Computed values

[r²SCAN] AgCsSiO3 (No. 12): E above hull = 85 meV per atom, crystal binding energy relative to isolated atoms = 4.79 eV atom⁻¹, mass density = 4.06 g/cm3
[B3LYP] Hg2CdS2Se (No. 36), at a pressure of 4.5 GPa: calculated smallest valence-to-conduction band gap at the same k-point = 1.256 eV
[GGA-PBEsol] ZnBeSe2 (No. 8), [010] axis strained uniaxially by +1.6%: volume = 19.7 Å³/atom
[HSE] Pd2CaF6 (No. 15): calculated VBM–CBM gap = 2.73 eV
[r²SCAN] CuNi2Ti (No. 139): ΔE_f = -0.34 eV atom⁻¹
[r2SCAN+rVV10] Na2Pt (Pn-3m): ΔE_f = 0.53 eV atom⁻¹
[r²SCAN] Sc8CP3Se4 (No. 166): density of electronic states at ε_F = 0.36 per eV per atom
[HSE] Ca3PN (No. 221): calculated VBM–CBM gap = 1.63 eV
[r²SCAN] InPd7 (No. 139), [100] axis strained uniaxially by +3% (remark: without LO-TO splitting): highest Γ-point phonon frequency = 209 cm⁻¹
[r2SCAN+rVV10] Sr5CaSe6 (C2/m), (131) surface, ending in Sr5CaSe6 over Sr5CaSe6, from the bulk band edges: E_vac − E_VBM = 4.80 eV
[r2SCAN+U+rVV10] CrRbI3 (No. 15): mass density = 4.51 g/cm3
[r2SCAN+rVV10 shifted to the HSE06 gap] SnLi2Se3 (No. 9): refractive index for 589 nm light polarised at an angle of 6° to the a-axis = 2.52, n_b(589 nm) = 2.56, principal refractive index at 589 nm (axis nearly normal to the ab plane) = 2.59
[r²SCAN] Sc5AsSe5 (No. 12): room-temperature resistivity = 28.3 uOhm cm
[r²SCAN] Cu2Mg3Sr (No. 191) (remark: metallic, and in good metals electrons carry most of the heat): B/G = 1.92, v_l = 4.58 km s⁻¹, shear sound velocity = 2.54 km s⁻¹, Debye velocity = 2.83 km s⁻¹, T_D = 300 K, lower limit of lattice thermal conductivity = 0.68 W/(m·K)
[r2SCAN+rVV10] ZrI2Br (No. 63): mass density = 4.91 g/cm3
[r2SCAN+rVV10] Sb3Se2 (R-3m) (remark: elastically unstable): mass density = 6.27 g/cm3